{"formula": "D022 VPt3", "experiment": "VPt3 (phase not stated): ordered moment 1 μB (for V, 1.7 K, atomically ordered)", "xc": "PBE", "μ_spin(V) [μ_B]": 0.86, "μ_spin(Pt) [μ_B]": 0.05}
{"formula": "A15 V3Ge", "sg": "Pm-3n", "xc": "PBE", "μ_spin(V) [μ_B]": 0.00}